First-principles data

crystal  space group  functional  total spin moment per formula unit [μB]
BaAl2As2O7  R32  r²SCAN  0.00